{"formula": "ZrTi₄Ir", "sg": "C2/m, no. 12", "xc": "r2SCAN", "cell volume V (Z = 2) [Å³]": 207.5}
{"formula": "KBi₂CuS₄", "sg": "C2/m, no. 12", "xc": "r²SCAN+rVV10", "cell volume V (Z = 2) [Å³]": 394.2}
{"formula": "VBrCl₃", "sg": "P2₁/m, no. 11", "xc": "r²SCAN+U+rVV10", "volume of the unit cell [Å³]": 295.8, "number of atoms in the cell": 10}
{"formula": "Cs2Au3", "sg": "Cmce", "xc": "r²SCAN+rVV10", "unit cell volume [Å³]": 617.4, "number of atoms in the cell": 20}
{"formula": "Ga3AlSb4", "sg": "R3m", "xc": "PBE", "unit cell volume (hexagonal axes) [Å³]": 722.0, "number of formula units Z": 3, "volume per atom [Å³]": 30.08}
{"formula": "SrHf₂₀Se₁₂", "sg": "R-3m, no. 166", "xc": "r2SCAN", "volume of the unit cell (hexagonal axes) [Å³]": 2086, "number of formula units Z": 3}
{"formula": "Cs2AuBi", "sg": "Cmme", "xc": "r²SCAN+rVV10", "unit cell volume [Å³]": 700.2, "number of formula units Z": 4}
{"formula": "chalcopyrite AuInTe₂", "xc": "PET-MAD-S 1.6 (machine-learned potential)", "unit cell volume (16 atoms) [Å³]": 532.4}
{"formula": "NaTlSb₂Se₄", "sg": "C2/m, no. 12", "xc": "PBE+D3", "unit cell volume (Z = 2) [Å³]": 440.0, "volume per atom [Å³]": 27.50}
{"formula": "Sc₂Hf₅Ti₂N₁₀", "sg": "C2/m, no. 12", "xc": "r2SCAN", "unit cell volume [Å³]": 440.8, "number of formula units Z": 2, "volume per atom [Å³]": 11.60}
{"formula": "La₂Ti₃O₉", "sg": "I23, no. 197", "xc": "r2SCAN", "cell volume (56 atoms) [Å³]": 746.5, "volume per atom [Å³]": 13.33}
{"formula": "In₄Al₂N₅Sb", "sg": "P3m1, no. 156", "xc": "r2SCAN", "cell volume V (Z = 1) [Å³]": 196.8}
{"formula": "CaZnGe", "sg": "P6₃/mmc, no. 194", "xc": "PBEsol", "unit cell volume [Å³]": 125.8, "number of formula units Z": 2, "volume per atom [Å³]": 20.97}
{"formula": "In₅Ga₂N₃As₄", "sg": "R3m, no. 160", "xc": "PET-OMAD-S (machine-learned potential)", "conventional cell volume (hexagonal axes, 42 atoms) [Å³]": 879.4}
{"formula": "Hf₅Re₁₂Os₁₂", "sg": "I-43m, no. 217", "xc": "r2SCAN", "unit cell volume (58 atoms) [Å³]": 899.6, "volume per atom [Å³]": 15.51}
{"formula": "Ni4MnAl3", "sg": "Im-3m", "xc": "SevenNet-0 (machine-learned potential)", "cell volume V [Å³]": 193.7, "number of formula units Z": 2}
{"formula": "Cs₂PbTeO₆", "sg": "Fm-3m, no. 225", "xc": "r²SCAN+rVV10", "volume of the conventional unit cell (Z = 4) [Å³]": 611.6, "volume per atom [Å³]": 15.29}
{"formula": "Ru₂AuGa", "sg": "P4/mmm, no. 123", "xc": "revPBE", "unit cell volume [Å³]": 60.60, "number of atoms in the cell": 4, "volume per atom [Å³]": 15.15}
{"formula": "niobium arsenide", "sg": "I4₁md, no. 109", "xc": "LDA", "unit cell volume (8 atoms) [Å³]": 134.7}
{"formula": "NbWCN", "sg": "P3m1, no. 156", "xc": "PBEsol", "volume of the conventional unit cell [Å³]": 84.77, "number of atoms in the cell": 8}
{"formula": "Ra₂ThP₂", "sg": "R-3m, no. 166", "xc": "r²SCAN+rVV10", "conventional cell volume (hexagonal axes, Z = 3) [Å³]": 574.7}
{"formula": "V5WCr6", "sg": "Cmmm", "xc": "r2SCAN", "unit cell volume [Å³]": 309.6, "number of atoms in the cell": 24, "volume per atom [Å³]": 12.90}
{"formula": "Co₂PtAl₃", "sg": "Cmmm, no. 65", "xc": "HISS", "cell volume (Z = 2) [Å³]": 145.3}
{"formula": "Sr₄Ti₄CN₇", "sg": "P-42m, no. 111", "xc": "r2SCAN", "cell volume [Å³]": 235.0, "number of formula units Z": 1}